Simulation summary

Compound, Space group, Functional, Remark, Result
Ge₂S₃, "C2/m, monoclinic", r2SCAN+rVV10, -, conventional cell volume 192.3 Å³; number of formula units Z 2
Ba2CoAgN, P4/mmm, HISS, -, conventional cell volume (5 atoms) 118.0 Å³; volume per atom 23.60 Å³
SrAuAs, P-6m2, PET-OMat-S (machine-learned potential), -, conventional cell volume 229.9 Å³; number of atoms in the cell 9
Cd₂SiO₄, "R3̄, rhombohedral", r2SCAN meta-GGA, -, "conventional cell volume (hexagonal axes, 126 atoms) 1790 Å³"
LaSc5Zn4, P4/mmm, MACE-MPA-0 (machine-learned potential), -, conventional cell volume (10 atoms) 212.1 Å³
BAs, "P4₂/mnm, tetragonal", r2SCAN meta-GGA, -, conventional cell volume (Z = 4) 115.6 Å³; volume per atom 14.45 Å³
CaMgZr₂N₄, "R3m, rhombohedral", r2SCAN meta-GGA, -, "conventional cell volume (hexagonal axes, 24 atoms) 313.2 Å³"
Ru₄AlGe₅, "Amm2, orthorhombic", r2SCAN meta-GGA, -, conventional cell volume (Z = 2) 285.1 Å³; volume per atom 14.26 Å³
AlSe, "P6₃mc, hexagonal", r2SCAN+rVV10, -, conventional cell volume (Z = 8) 400.2 Å³
Ag₂PtZn, "P4/mmm, tetragonal", SevenNet-l3i5 (machine-learned potential), doubtful: it relaxed to a cell whose proportions differ from the given one's by over 8%, conventional cell volume (4 atoms) 67.26 Å³
RbBiTeSe, "R3m, rhombohedral", r2SCAN+rVV10, -, conventional cell volume (hexagonal axes) 419.2 Å³; number of formula units Z 3; volume per atom 34.93 Å³
K2Mg2SbP, Imma, GGA-PBEsol, -, conventional cell volume (24 atoms) 677.4 Å³; volume per atom 28.23 Å³
CaY₃Zr₂N₆, "C2/m, monoclinic", r2SCAN meta-GGA, -, conventional cell volume (24 atoms) 326.9 Å³
NiGeF₄, "Pmn2₁, orthorhombic", GGA-PBEsol, -, conventional cell volume 160.1 Å³; number of atoms in the cell 12; volume per atom 13.34 Å³
Pb₄SiGe₃, "P3m1, trigonal", r2SCAN meta-GGA, -, conventional cell volume 250.7 Å³; number of formula units Z 1
In2GaN3, Cm, GGA-PBEsol, -, conventional cell volume 337.1 Å³; number of atoms in the cell 24
SrCaAuGa, "R3m, rhombohedral", r2SCAN meta-GGA, -, "conventional cell volume (hexagonal axes, 12 atoms) 392.6 Å³"
Cs, R-3m, DFT-LDA, -, "conventional cell volume (hexagonal axes, 3 atoms) 288.7 Å³"
Nb₂MoPd, "P4/mmm, tetragonal", r2SCAN meta-GGA, -, conventional cell volume 66.68 Å³; number of formula units Z 1
MgZnGeSe₄, "I4̄, tetragonal", r2SCAN+rVV10, -, conventional cell volume 357.3 Å³; number of atoms in the cell 14
CaLa₄Mo₂O₁₂, "C2/m, monoclinic", r2SCAN+U, -, conventional cell volume 575.7 Å³; number of formula units Z 2; volume per atom 15.15 Å³
NaS, "C2/m, monoclinic", PET-OMAD-S (machine-learned potential), -, conventional cell volume (8 atoms) 166.8 Å³
WMoS4, R3m, rVV10, -, conventional cell volume (hexagonal axes) 333.3 Å³; number of formula units Z 3; volume per atom 18.52 Å³
Rb₃NbSe₄, "I4̄3m, cubic", GGA-PBEsol, -, conventional cell volume 557.7 Å³; number of atoms in the cell 16
LuYSn6, P4/mmm, r2SCAN meta-GGA, -, conventional cell volume (8 atoms) 204.2 Å³; volume per atom 25.53 Å³
RbTlCuAuI₄, "C2, monoclinic", r2SCAN+D3(BJ), -, conventional cell volume (Z = 2) 603.3 Å³
YSc₂SiC, "P4/mmm, tetragonal", r2SCAN-L, -, conventional cell volume 93.92 Å³; number of formula units Z 1; volume per atom 18.78 Å³
NbW₈Cr, "P4/mmm, tetragonal", r2SCAN meta-GGA, -, conventional cell volume 156.7 Å³; number of atoms in the cell 10
AlV3O6F2, C2/m, r2SCAN+U, -, conventional cell volume (Z = 2) 251.8 Å³
TaWN₂, "Imm2, orthorhombic", r2SCAN meta-GGA, -, conventional cell volume 84.16 Å³; number of atoms in the cell 8; volume per atom 10.52 Å³
EuIr₃B₂, "P6/mmm, hexagonal", r2SCAN meta-GGA, -, conventional cell volume (6 atoms) 81.24 Å³; volume per atom 13.54 Å³
ScHfIrCu, "F4̄3m, cubic", HSE06 hybrid DFT, -, conventional cell volume (Z = 4) 273.1 Å³; volume per atom 17.07 Å³